1. antipolar orthorhombic zirconia: DFT-r2SCAN bulk modulus B 224 GPa [lab value: bulk modulus = 290 GPa (OI)]
2. CuAu-ordered InGaP2, (001) surface plane, terminated by a half layer of Ga, with P beneath: DFT-r2SCAN surface relaxation Δz of the outer Ga atoms (relative to the slab center, outward positive) -1.10 Å
3. Sr7Sn23Sb2O32 (space group P1): DFT-HSE06 calculated electronic band gap 1.20 eV
4. C6H10ClN3 (space group C2/c): r²SCAN+rVV10 Cl 3p PDOS per atom integrated over occupied states 5.7, chlorine 3p band centre (filled states only, valence band top at zero) -0.52 eV
5. La4Ni3Bi8 (space group P-4m2): r²SCAN+rVV10 shortest Ni–Bi distance 2.60 Å, shortest La–Ni distance 3.21 Å, closest Bi–Bi contact distance 3.22 Å
6. amorphous Sn20.8In7.3Ga5.1Zn3.3O63.5: r²SCAN+rVV10 (remark: a learned potential made the glass) harmonic lattice specific heat C_V at 500 K 0.456 kJ/(kg K), harmonic lattice specific heat C_V at 600 K 0.471 kJ/(kg K)
7. VMoS4F (space group P-1): r²SCAN+rVV10 largest local moment 2.23 μB, saturation magnetization 0.00 T
8. amorphous Si20.7Sr8Zr5.5Al2.2O63.6: r²SCAN with HSE06's shift (remark: a learned potential made the glass) calculated E_Tauc 5.907 eV, n at 633 nm 1.649